Calculations on BaSrMgAs2 (space group #8) with GGA-PBEsol yield a unit-cell volume of 597.7 Å³, a number of atoms in the cell of 20 and a volume per atom of 29.89 Å³.
Calculations on PbFeC2O6 (space group #166) with GGA-PBEsol yield a cell volume (hexagonal axes) of 349.1 Å³ and a number of atoms in the cell of 30.
With PET-OMat-S (machine-learned potential), we obtain for Ni3N (space group P6322) a unit cell volume of 78.73 Å³ and a number of formula units Z of 2.
Calculations on YbSiCl (space group #164) with r2SCAN+rVV10 yield a unit-cell volume (Z = 2) of 136.4 Å³.